1. calcium silver oxide (CaAg₂O₄) [I4₁/a, #88]: r2SCAN+U four-phonon contribution to the total scattering rate of heat-carrying phonons at room temperature (BTE, r2SCAN+U) 4.0 %
2. actinium tin ruthenium oxide (AcSnRuO₆) [P-31c, #163]: DFT-r2SCAN energy above hull (E_hull) 0.0 meV per atom, atomization energy per atom 5.48 eV/atom, density 6.86 g/cm³, formation energy per atom including spin-orbit coupling -2.130 eV/atom
3. copper cobalt oxide (Cu₂CoO₄) [Fd-3m, #227]: DFT-r2SCAN E_form -0.85 eV/atom
4. GaP2O6F [C2/c], (10-1) surface, ending in PO over GaO4F, from the bulk band edges: DFT-r2SCAN surface ionization energy 10.36 eV
5. magnesium chromium sulfide (MgCr₄S₈) [F-43m, #216]: DFT-HSE06 calculated single-spin-channel band gap 2.72 eV
6. strontium magnesium oxide (SrMgO₂) [Pnma, #62], (3 0 2) facet: DFT-r2SCAN surface energy γ 1.16 J/m^2
7. Y12Ni5Sn [Immm]: DFT-r2SCAN Sn 5p PDOS per atom integrated over occupied states 3.3, DOS-weighted average of E − E_F over occupied Sn 5p states -2.18 eV
8. lanthanum palladium selenide (La₅PdSe₈) [I-4, #82]: r2SCAN+rVV10 mean Bader charge on lanthanum atoms 1.81 e, mean Bader charge on palladium atoms 0.25 e, mean Bader charge on selenium atoms -1.16 e
9. intermetallic Sc₅MgIr₄ [P4/mmm, #123]: DFT-r2SCAN interband ε_2 at 3 eV 7.9, interband ε_2 at 5 eV 18
10. lanthanum copper molybdenum oxide (La₄Cu₃MoO₁₂) [P2₁/m, #11]: r2SCAN+U mean Bader charge on lanthanum atoms 2.20 e, mean Bader charge on copper atoms 1.12 e, mean Bader charge on molybdenum atoms 2.79 e, mean Bader charge on oxygen atoms -1.24 e
11. C₁₄H₁₀N₄ [P2₁/c, #14]: r2SCAN+rVV10 shifted to the HSE06 gap n (E ∥ b, λ = 589 nm) 1.71, n (λ = 589 nm, E at 15° to a) 1.79, 589 nm refractive index for polarization 32° off the c-axis 1.86
12. potassium promethium zirconium sulfide (K₃Pm₃ZrS₈) [R-3m, #166]: r2SCAN+rVV10 density of states effective mass for electrons 0.74 mₑ, effective density of states at the conduction band edge at room temperature 1.6e+19 cm^-3, energy separation to the next conduction band 0.25 eV, hole mass 0.92 mₑ, DOS effective mass m*_DOS (holes) 2.0 mₑ, valence band effective density of states N_v at room temperature 7.1e+19 cm^-3
13. intermetallic Sr₂Rh₄ZnGa₃ [P-4m2, #115]: DFT-r2SCAN elastic stiffness constant C11 159 GPa, elastic stiffness constant C12 64.5 GPa, elastic stiffness constant C13 88.0 GPa, elastic stiffness constant C33 141 GPa, elastic stiffness constant C44 39.3 GPa, elastic stiffness constant C66 39.6 GPa
14. hexagonal carbon(0001)/Ca₃SnO(110) interface: r2SCAN+rVV10 (remark: this method failed a lab check: work of separation) W_sep 0.517 J/m^2
15. BeSiAsP [Cc, #9], V_{As} center: DFT-HSE06 (+/0) donor level above the valence band 0.86 eV, (+/0) donor level below the conduction band 0.85 eV, (0/−) acceptor level above the valence band 1.48 eV, (0/−) acceptor level below the conduction band 0.23 eV
16. lanthanum uranium oxide (La₃UO₇) [Cmcm, #63]: r2SCAN+U valence band effective density of states N_v at room temperature 1.3e+21 cm^-3, spacing between the uppermost valence band and the next one of like spin 0.00 eV, E_VBM − E_VBM(opposite spin) 1.05 eV
17. FeZrF6 [P-1]: r2SCAN+U bulk/shear modulus ratio 0.61, compressional wave velocity 2.77 km/s, shear wave velocity 1.99 km/s, v_m 2.15 km/s, Debye temperature T_D 257 K, glass limit of κ_lat 0.60 W/m-K
18. ordered In₀.₄Al₀.₆P [I-4m2, #119], at 3 GPa: GFN1-xTB (tight binding) min. optical phonon freq. at Γ (imag. as negative) 43.12 cm^-1
19. intermetallic PaSc₃Ru₃ [R3m, #160]: DFT-r2SCAN volume-specific absorption cross-section σ_abs/V of a small sphere in H₂O (400–700 nm) 9.7 μm²/μm³, volume-specific absorption cross-section σ_abs/V of a small sphere in H₂O (700–1350 nm) 3.7 μm²/μm³
20. C₁₄H₁₀BrMnN₂O₃S [P-1, #2]: r2SCAN+SOC magnitude of the valence-band spin splitting 0.00 meV, spin-splitting coefficient α_VB 0.00 eV Å, conduction-band spin splitting Δ_c 0.00 meV, spin-splitting coefficient α_CB 0.00 eV Å
21. (21-30) NaPO₃NH₃ surface [P6₃, #173]: DFT-r2SCAN surface energy γ 0.68 J/m^2
22. americium bromide (AmBr₃) [Cmcm, #63]: DFT-HSE06 calculated direct band gap 1.75 eV
23. CsH2I [Pmmn]: r2SCAN+D3(BJ) mean atomic volume 30.6 Å³ per atom
24. intermetallic Pd₄AuAl [C2/m, #12]: DFT-r2SCAN ω_p 5.16 eV, square root of the mean-square Fermi velocity 6.41 ×10⁵ m/s, λ × ρ_0 12.4 ×10⁻¹⁶ Ω m², minimum plasma frequency 4.78 eV, maximum plasma energy ħω_p 5.35 eV, resistivity scaling figure of merit ρλ for the best axis 11.5 ×10⁻¹⁶ Ω m²
25. FeAsTe [P2₁/c, #14], T = 300 K: DFT-r2SCAN lattice thermal conductivity along the a axis 17 W/m-K, phonon thermal conductivity along b 18 W/m-K, c-axis lattice thermal conductivity 19 W/m-K
26. Sc2NiAl3 [R-3m]: DFT-PBEsol E_form -0.57 eV/atom
27. calcium nickel uranium sulfide (CaNiUS₃) [Cmcm, #63]: DFT-r2SCAN m_h* (∥ a) 1.7 mₑ, m*_h,∥c 2.3 mₑ, m_h* (∥ b) 2.4 mₑ
28. intermetallic Sc₄ZrIr₅ [P4/mmm, #123]: DFT-r2SCAN colour parameter L* 77, a* 3, yellowness (b*) 16, C*_ab 16
29. C5H6BrNO4S [P21/c]: r2SCAN+rVV10 hole effective mass perpendicular to the bc plane 7.3 mₑ, m_h* (∥ b) 14 mₑ, m*_h,∥c 19 mₑ
30. intermetallic ZrFeIrAl [F-43m, #216], T = 600 K: DFT-r2SCAN wavenumber below which vibrational modes carry 50% of the heat current 85 cm^-1, wavenumber below which vibrational modes carry 90% of the heat current 238 cm^-1
31. Ag3TaSe2S2 [Cmm2]: r2SCAN+rVV10 average vibrational frequency of the silver atoms 86 cm^-1, average vibrational frequency of the tantalum atoms 150 cm^-1, average vibrational frequency of the selenium atoms 157 cm^-1, average vibrational frequency of the sulfur atoms 271 cm^-1
32. La2SnS5 [Pbam]: r2SCAN+SOC (remark: The undoped crystal's own electrons and holes change the coefficient by 10 μV/K or more up to 10¹⁸ per cm³ at 300 K, up to 10¹⁹ at 600 K and up to 10²⁰ at 900 K, and the second set's often at heavier doping and lower temperature too. Those values, of which some even have their sign reversed, hang on the gap, and on giving electrons and holes the same relaxation time. r2SCAN usually makes a gap too narrow. HSE06 gives these bands a gap of 0.60 eV) Seebeck coefficient S_a of the undoped material at room temperature -92 μV K⁻¹, Seebeck coefficient S_a of the undoped material at 600 K 5 μV K⁻¹, Seebeck coefficient S_a of the undoped material at 900 K 37 μV K⁻¹, S_b (undoped, 300 K) -327 μV K⁻¹, S_b (undoped, 600 K) -211 μV K⁻¹, S_b (undoped, 900 K) -184 μV K⁻¹